Ca2 Cu6 Mg2 Zn9 (space group No. 166) was studied in r2SCAN, where its K0 equals 84 GPa.

Mn1 O3 Zn2 (space group No. 9) (start: HSE06) was studied in spin-polarised G0W0@HSE06 (with r²SCAN+U's spin-orbit coupling added), where its HSE06+G0W0 band gap with spin-orbit coupling equals 2.86 eV, its conduction band edge spin splitting (HSE06+G0W0 with SOC) equals 0.00 eV and its energy of the lowest unoccupied d state above the CBM (G0W0 on HSE06, with SOC) equals 4.38 eV.

Within r2SCAN, Fe2 Sb2 Ta1 V1 (space group No. 6) is found to have an effective mass of electrons at an angle of 4° to the normal of the ab plane of 0.47 m₀, an electron effective mass along the b axis of 0.51 m₀ and an effective mass mn* for electrons 4° away from the a axis of 0.56 m₀.

fcc Cu(110)/rhombohedral IrF3(10-14), lattice match 2 was studied in r²SCAN+rVV10, where its shortest film–substrate distance equals 2.09 angstrom and its interfacial dipole shift equals -2.52 eV.

Cd2 Te3 Zn1 (space group No. 9) was studied in HSEsol, where its total magnetic moment per atom equals 0.0 μ_B/atom.

Pd1 Pt12 Sn3 (space group No. 123) was studied in r2SCAN, where its L* value equals 82, its redness (a*) equals -1, its b* value equals 1 and its CIELAB chroma C* equals 1.

Within HSE03, Al10 Cu2 Pt3 (space group No. 139) is found to have a N(E) within ~0.4 eV of EF of 0.321 states/eV per atom.

Within r²SCAN+rVV10, cubic ScPt(110)/rhombohedral SrZrN2(10-14) is found to have a shortest film–substrate distance of 2.11 angstrom and an interfacial dipole shift of 1.66 eV.

Cs3ZnBr5 (space group I4/mcm) was studied in r²SCAN+rVV10 and r²SCAN, where its Fröhlich α (electrons) equals 3.52, its electron polaron binding energy Ep equals 51 meV, its conduction-band polaron mass equals 0.86 m₀ and its mean LO phonon frequency ωLO equals 14 meV.

Fe3 Ge1 (space group No. 225) (+1.5% uniaxial strain along [111], other dimensions held) was studied in PBEsol, where its mean nearest-neighbour (NN) spacing equals 2.444 angstrom, its smallest first-neighbour distance of germanium equals 2.444 angstrom and its maximum first-shell Ge–neighbour separation r_max equals 2.477 angstrom.

Within r²SCAN+U, NaCuPdF6 (space group P42nm) is found to have a 3d orbital population per Cu atom (occupied states) of 9.1, a copper 3d band centre (filled states only, valence band top at zero) of -3.79 eV, a 4d orbital population per Pd atom (occupied states) of 7.9, a palladium 4d band centre (filled states only, valence band top at zero) of -2.99 eV, a 2p orbital population per F atom (occupied states) of 5.6 and a fluorine 2p band centre (filled states only, valence band top at zero) of -3.86 eV.

Within r²SCAN+rVV10 with HSE06 band edges, N on S's site in perovskite BaZrS3 (space group Pnma) (site 4c at 0.5 0.25 0.56) is found to have an emission bandwidth at room temperature for electron capture by a center of charge 0 of 0.38 eV.

Within WC, Ba1 Bi2 Ca1 Zn1 (space group No. 36) (remark: doubtful: it includes the strain energy of another functional's geometry) is found to have an enthalpy of formation of -0.7 eV/atom.

Within GW (G0W0@r²SCAN), F6 Na1 Rb2 Rh1 (space group No. 225) is found to have a theoretical direct gap Eg^dir of 6.34 eV, a QP renormalization factor Z_VBM of 0.79, a Z_CBM of 0.81, a theoretical electronic band gap Eg with SOC included of 6.25 eV and a theoretical SOC-corrected minimum direct gap of 6.25 eV.

The neutral point defect V(B) in B2 Fe2 Hf1 (space group No. 139) (40-atom cell, from the pure elements) was studied in PBEsol, where its energy of formation equals 2.9 eV.

Within r2SCAN, YPd2Au8 (space group C2/m) is found to have a ρ × λ (worst axis) of 19.8 ×10⁻¹⁶ Ω m².